DFT results

According to r2SCAN, tetragonal CaCu₆As₂ (space group P4/mmm) has a DOS at the Fermi level of 0.28 per eV per atom.

At the r2SCAN level, orthorhombic Sr₄Pd₅ZnP₆ (space group Immm) shows a DOS at the Fermi level of 0.27 per eV per atom.

At the r2SCAN level, tetragonal Sc₃Cu₂ (space group P4/mmm) shows a DOS at the Fermi level of 0.69 per eV per atom.

At the r2SCAN level, orthorhombic Mg₃Cu (space group Pnma) shows a DOS at the Fermi level of 0.34 per eV per atom.

According to r2SCAN, Hf2FeCoRh2Al2 (space group P-4m2) has a DOS at the Fermi level of 0.16 per eV per atom.

At the r2SCAN level, tetragonal La₂Zn₃Ga₄Al (space group P4̄m2) shows a DOS at the Fermi level of 0.26 per eV per atom.

According to r2SCAN, rhombohedral BaPt₂Au (space group R3̄m) has a DOS at the Fermi level of 0.52 per eV per atom.

According to r2SCAN, orthorhombic Dy₆Co₂Al (space group Immm) has a DOS at the Fermi level of 0.62 per eV per atom.

According to r2SCAN, monoclinic Ho₂Co₃Si₅ (space group C2/c) has a DOS at the Fermi level of 0.38 per eV per atom.

According to r2SCAN, Y2CoGa4Ge2 (space group I4/mmm) has a DOS at the Fermi level of 0.22 per eV per atom.

At the r2SCAN level, hexagonal Hf₃CoNi₂Al₃ (space group P6̄2m) shows a DOS at the Fermi level of 0.54 per eV per atom.

At the r2SCAN level, orthorhombic Sc₂MgIr₃ (space group Cmmm) shows a DOS at the Fermi level of 0.31 per eV per atom.